{"formula": "Al3Pd2Zn", "sg": "P4/mmm", "xc": "r2SCAN meta-GGA", "bandwidth of hyperbolic dispersion [eV]": 0.00, "⟨ε2^inter⟩ (800–2500 nm)": 50}
{"formula": "La2Cu7Zn3", "sg": "P2/m", "xc": "r2SCAN meta-GGA", "bandwidth of hyperbolic dispersion [eV]": 0.00, "⟨ε2^inter⟩ (800–2500 nm)": 47}
{"formula": "In2Mg3Rh2", "sg": "R-3m", "xc": "r2SCAN meta-GGA", "bandwidth of hyperbolic dispersion [eV]": 0.00, "⟨ε2^inter⟩ (800–2500 nm)": 23}
{"formula": "Al3AuNb12", "sg": "Pmmm", "xc": "r2SCAN meta-GGA", "bandwidth of hyperbolic dispersion [eV]": 0.00, "⟨ε2^inter⟩ (800–2500 nm)": 57}
{"formula": "BNi4Zr", "sg": "P6/mmm", "xc": "r2SCAN meta-GGA", "bandwidth of hyperbolic dispersion [eV]": 0.00, "⟨ε2^inter⟩ (800–2500 nm)": 58}
{"formula": "Zr3Cu2Zn", "sg": "Cmmm", "xc": "r2SCAN meta-GGA", "bandwidth of hyperbolic dispersion [eV]": 0.00, "⟨ε2^inter⟩ (800–2500 nm)": 36}
{"formula": "Au4Ga3", "sg": "I4/mmm", "xc": "r2SCAN meta-GGA", "bandwidth of hyperbolic dispersion [eV]": 0.00, "⟨ε2^inter⟩ (800–2500 nm)": 61}
{"formula": "Ag2AuBaMg", "sg": "Imm2", "xc": "r2SCAN meta-GGA", "bandwidth of hyperbolic dispersion [eV]": 0.00, "⟨ε2^inter⟩ (800–2500 nm)": 40}
{"formula": "Au2PtSn4", "sg": "C2/m", "xc": "r2SCAN meta-GGA", "bandwidth of hyperbolic dispersion [eV]": 0.00, "⟨ε2^inter⟩ (800–2500 nm)": 47}
{"formula": "dhcp palladium", "xc": "r2SCAN meta-GGA", "bandwidth of hyperbolic dispersion [eV]": 0.00, "⟨ε2^inter⟩ (800–2500 nm)": 49}
{"formula": "La5Mg", "sg": "P4/mmm", "xc": "r2SCAN meta-GGA", "bandwidth of hyperbolic dispersion [eV]": 0.00, "⟨ε2^inter⟩ (800–2500 nm)": 43}
{"formula": "Sc2Mg5In", "sg": "Amm2", "xc": "r2SCAN meta-GGA", "bandwidth of hyperbolic dispersion [eV]": 0.00, "⟨ε2^inter⟩ (800–2500 nm)": 38}
{"formula": "Y2Zn", "sg": "Pnma", "xc": "r2SCAN meta-GGA", "bandwidth of hyperbolic dispersion [eV]": 0.00, "⟨ε2^inter⟩ (800–2500 nm)": 39}
{"formula": "Mg2Al", "sg": "P-62m", "xc": "r2SCAN meta-GGA", "bandwidth of hyperbolic dispersion [eV]": 0.00, "⟨ε2^inter⟩ (800–2500 nm)": 56}
{"formula": "Y3Mg3RhCu2", "sg": "P-62m", "xc": "r2SCAN meta-GGA", "bandwidth of hyperbolic dispersion [eV]": 0.00, "⟨ε2^inter⟩ (800–2500 nm)": 42}
{"formula": "Ca4PdAg", "sg": "C2/c", "xc": "r2SCAN meta-GGA", "bandwidth of hyperbolic dispersion [eV]": 0.00, "⟨ε2^inter⟩ (800–2500 nm)": 36}